First-principles data

1. ordered BaCu2Sn0.5Ge1.5 (P-4m2, #115): r2SCAN unscreened intraband plasma energy 4.92 eV, lowest bare plasma energy over all polarisations 3.74 eV, lowest plasmon energy 12.34 eV, −ε′/ε″ (633 nm) 0.52, solar absorptance αs (opaque) 41 %, luminous transmittance of a 10 nm thick film 47 %